First-principles data

- C34H18O20Sr5 (P-1): r2SCAN+rVV10 valence band DOS mass 13 m0, Nv at 300 K 1.2e+21 cm⁻³, valence-band separation Ev1 − Ev2 0.00 eV
- Mg2Ir2PdZn5 (P4/mbm): r²SCAN theoretical band gap in the presence of spin-orbit coupling 0.00 eV
- LiSr2O6I (R-3): LDA lowest zone-center optical phonon frequency (negative if imaginary) 53.68 cm⁻¹
- C5H11NO5S (P-1): r2SCAN+rVV10 elastic constant C44 3.9 GPa, elastic constant C55 3.5 GPa, elastic constant C66 7.2 GPa, elastic constant C14 1.7 GPa, elastic constant C15 -0.9 GPa, elastic constant C16 1.4 GPa
- rock-salt CaS (Fm-3m): r²SCAN E_hull 0.0 meV per atom, cohesive energy per atom 4.98 eV per atom, density ρ 2.59 g/cm³; vs observed: cohesive energy = 4.85 eV per atom (rock-salt), density = 2.594 g/cm³ (NaCl type, powder, 299 K, X-ray diffraction)
- Hf2S3Te (P3m1): r²SCAN (remark: doubtful: it includes the strain energy of another functional's geometry) heat of formation -1.6 eV per atom
- germanium monosulfide (P4_2/mnm): r²SCAN theoretical bandgap energy 0.2 eV; vs observed: GeS (Pnma): band gap = 1.7 eV (approximate value)
- PdYLa (P2_1/c): r²SCAN heat of formation -0.6 eV per atom
- Mn2TiSe3 (Pm): r2SCAN+rVV10 Pugh's ratio B/G 1.96, longitudinal sound velocity 3.64 km s⁻¹, S-wave velocity VS 2.01 km s⁻¹, average sound velocity 2.23 km s⁻¹, Debye temperature TD 244 K, κL,min 0.57 W/mK
- Mn2SrAsP (I4mm), for T = 300 K: r²SCAN 3rd-order/2nd-order force ratio in percent for thermal displacements with classical statistics 20, 100 × τ_4ph⁻¹/τ_total⁻¹ for heat-carrying modes 15, Wigner coherence term as a percentage of total κL 2
- GeP (R3m): r2SCAN+rVV10 spectral reflectance R(λ) at 450 nm 41 %, spectral reflectance R(λ) at 550 nm 37 %, spectral reflectance R(λ) at 633 nm 35 %, spectral reflectance R(λ) at 650 nm 34 %
- VSbO4Se (P2_12_12): r2SCAN+U+rVV10 heat of formation -1.4 eV per atom
- boron iodide (P6_3/m): r2SCAN+D3(BJ) lowest zone-center optical phonon frequency (negative if imaginary) 26.81 cm⁻¹
- MgAg9In2 (P4/mmm): r²SCAN Ag-4d N(EF) per eV per Ag atom 0.038, In-5s N(EF) per eV per In atom 0.092, In-5p N(EF) per eV per In atom 0.56
- Zn3CdSe3Te (Cm), under uniaxial strain of +3% in the [001] direction, other dimensions fixed: HSE06 lowest zone-center optical phonon frequency (negative if imaginary) 37.94 cm⁻¹
- V2ZrCaO8 (I-4m2), for T = 600 K: r²SCAN median heat-carrier MFP 6.3 nm, κ-weighted median phonon speed 3.4 km s⁻¹, median τph (heat carriers) 1.4 ps
- BaVO6P (P2_1/c): r²SCAN conduction-band effective mass along b 10 m0, effective mass of electrons at an angle of 38° to the normal of the (100) plane 11 m0, electron effective mass at 38° from the c axis 22 m0
- BiZn4Au3Ba2 (P-4m2): r²SCAN interband ε2 at 0.5 eV 81, interband ε2 at 0.75 eV 46, interband ε2 at 1 eV 37, interband ε2 at 1.25 eV 28, interband ε2 at 1.5 eV 26, interband ε2 at 2 eV 18
- NbS2I2 (P-1): r2SCAN+rVV10 hole effective mass at 9° from the c axis 1.3 m0, hole effective mass at 14° from [1−11] 2.3 m0, hole effective mass at 23° from [110] 5.0 m0
- In3Hf5P (P6_3/mcm): r²SCAN Hf 5d electron count per atom (filled states) 3.1, occupied Hf 5d band center relative to the Fermi level -2.03 eV, In 5s electron count per atom (filled states) 1.1, occupied In 5s band center relative to the Fermi level -6.06 eV, In 5p electron count per atom (filled states) 2.5, occupied In 5p band center relative to the Fermi level -2.35 eV
- MnPSe4 (C2/m), for T = 300 K: r2SCAN+rVV10 median heat-carrier MFP 39 nm, κ-weighted median phonon speed 2.5 km s⁻¹, median τph (heat carriers) 14 ps
- amorphous Se-Ge-Si (25 at.% Ge and 6 at.% Si, balance Se): r2SCAN+D3 (remark: a learned potential made the glass) energy of formation per atom -0.217 eV per atom
- AgK3F6 (P2_1/c): r²SCAN conduction-band effective mass along b 7.8 m0, a-axis electron effective mass 9.8 m0, out-of-plane (⊥ ab) electron effective mass m* 43 m0
- ZrS3/GeI2 vdW heterojunction: r2SCAN+rVV10 with HSE06 band edges (remark: this method failed a lab check: barrier for holes) ΔEv (GeI2 relative to ZrS3) 0.372 eV
- SnSrRbSe3 (Cmcm): r2SCAN+rVV10 minimum Sn–Se interatomic distance 2.58 angstrom, minimum Sr–Se interatomic distance 3.09 angstrom, minimum Rb–Se interatomic distance 3.60 angstrom
- Fm-3m HfB12(100) on 4H SiC(11-20): r2SCAN+rVV10 shortest nearest-neighbour distance across the interface 1.59 angstrom, interface dipole potential -0.434 eV
- Ga6PAs5 (C222): GFN1-xTB (tight binding) VRH shear modulus G 30.38 GPa, isotropic Young's modulus in the Voigt–Reuss–Hill (VRH) scheme 77.63 GPa, Hill-averaged Poisson ratio 0.278, empirical Vickers hardness estimate 4.588 GPa, polycrystalline longitudinal elastic wave velocity vl 4.534 km s⁻¹, transverse wave speed cT in a polycrystalline solid 2.516 km s⁻¹
- amorphous silicon potassium phosphorus oxide (K/(Si+K+P) = 0.22, P/(Si+K+P) = 0.1): r2SCAN with HSE06's shift (remark: a learned potential made the glass) theoretical Tauc-plot optical bandgap 6.620 eV, refractive index at a wavelength of 633 nm 1.467
- CoIn8 (P-62m): r²SCAN density of states N(E) averaged over approximately EF ± 0.2 eV 0.432 states/eV per atom
- GaInCu2Te2Se2 (C2): r2SCAN+rVV10 and r2SCAN αe 0.089, polaronic binding energy of a conduction electron 2.2 meV, electron polaron effective mass 0.057 m0, Fröhlich polaron coupling constant for holes 0.234, h⁺ polaron binding energy 5.7 meV, mean energy of the longitudinal polar phonons 24 meV
- Ti2WSn (P4/mmm): r²SCAN (remark: metallic, and in good metals electrons carry most of the heat) Pugh's ratio B/G 1.89, longitudinal sound velocity 5.39 km s⁻¹, S-wave velocity VS 3.00 km s⁻¹, average sound velocity 3.35 km s⁻¹, Debye temperature TD 387 K, κL,min 0.96 W/mK
- RbYbO2 (R-3m): HSE06+BSE exciton binding energy (lowest direct state) 0.606 eV, lowest bright exciton energy 4.783 eV, 589 nm refractive index with excitonic contributions included 1.936